Ba3Lu4O9 (space group R32), inner-shell 1s electrons of O atoms, reference: IrO2, in space group 136
functional: r2SCAN
core-electron binding energy (CEBE) measured from the VB top: 527.77 eV
core-level binding energy shift: -2.23 eV
core-level binding energy shift due to initial-state effects: -3.73 eV
final-state contribution to the core-level shift: 1.50 eV